compound  symmetry  method  result
tetragonal ReFePdNi₅  P4/mmm, tetragonal  DFT-PBE  cell volume V (8 atoms) 96.92 Å³
monoclinic TiSn₂S₂Se₄  C2/m, monoclinic  BEEF-vdW  cell volume V (18 atoms) 483.8 Å³
HfZr3O8  Amm2  PET-MAD-S 1.6+D3(BJ) (machine-learned potential)  cell volume V 267.5 Å³; number of formula units Z 2
hexagonal MgV₂B₆  P6/mmm, hexagonal  DFT-PBE  cell volume V 75.87 Å³; number of formula units Z 1; volume per atom 8.430 Å³
orthorhombic NiSbTe  Pmn2₁, orthorhombic  DFT-r2SCAN  cell volume V (Z = 2) 132.1 Å³
K7Li5Sb4O16  P2  DFT-r2SCAN  cell volume V 460.7 Å³; number of formula units Z 1; volume per atom 14.40 Å³
Ce2N2Te  I4/mmm  DFT-r2SCAN  cell volume V 204.5 Å³; number of atoms in the cell 10; volume per atom 20.45 Å³
hexagonal Ti₂WCu₆  P6/mmm, hexagonal  SCAN+rVV10  cell volume V 113.9 Å³; number of formula units Z 1; volume per atom 12.65 Å³
trigonal Mg₂ZnP₂  P3m1, trigonal  LAK  cell volume V 92.40 Å³; number of formula units Z 1; volume per atom 18.48 Å³
cubic perovskite CsCdCl₃  -  MACE-MPA-0 (machine-learned potential)  cell volume V (Z = 1) 152.6 Å³
vacancy-ordered double perovskite Cs₂TeI₆  -  DFT-PBEsol  cell volume V 1564 Å³; number of formula units Z 4; volume per atom 43.46 Å³
Mg2VO4  P4122  DFT-r2SCAN  cell volume V 293.4 Å³; number of formula units Z 4
trigonal HfWGaC  P3̄m1, trigonal  AM05  cell volume V 114.7 Å³; number of formula units Z 2
C6H11NSe5  P1  r2SCAN+D3(BJ)  cell volume V 292.8 Å³; number of atoms in the cell 23
rhombohedral ScRhO₃  R3̄, rhombohedral  DFT-r2SCAN  cell volume V (hexagonal axes, Z = 6) 334.2 Å³
LaAg2Al2  I4/mmm  DFT-HSE06  cell volume V 216.4 Å³; number of atoms in the cell 10